Crystal, Space group, Theory, Result
MoS2, P-6m2, r2SCAN+rVV10, 4d-projected electron count per Mo site in the occupied bands 5.1; DOS-weighted average of E − E_VBM over occupied Mo 4d states -3.44 eV; 3p-projected electron count per S site in the occupied bands 4.3; DOS-weighted average of E − E_VBM over occupied S 3p states -3.64 eV
Y4Fe4In, C2/m, DFT (r2SCAN), 4d-projected electron count per Y site in the occupied bands 2.1; occupied Y 4d band center relative to the Fermi level -1.69 eV; 3d-projected electron count per Fe site in the occupied bands 6.8; occupied Fe 3d band center relative to the Fermi level -2.28 eV; 5s-projected electron count per In site in the occupied bands 1.2; occupied In 5s band center relative to the Fermi level -6.16 eV
ScPdSn2, P4/mmm, DFT (r2SCAN), 5p-projected electron count per Sn site in the occupied bands 2.7; occupied Sn 5p band center relative to the Fermi level -3.53 eV
Ba2Au12Ga7, P-3, DFT (r2SCAN), 5p-projected electron count per Ba site in the occupied bands 6.0; occupied Ba 5p band center relative to the Fermi level -13.54 eV; 5d-projected electron count per Au site in the occupied bands 9.6; occupied Au 5d band center relative to the Fermi level -4.77 eV; 4s-projected electron count per Ga site in the occupied bands 1.5; occupied Ga 4s band center relative to the Fermi level -6.38 eV